Simulation summary

Crystal, Space group, Case, Functional, Energy relative to the unstrained cell [meV/atom], "Mean in-plane stress, positive in tension [GPa]"
rhombohedral Ba2BiNbO6, R-3, biaxially strained by -2% in the (0001) plane, PET-OMat-S (machine-learned potential), 8.344, -3.996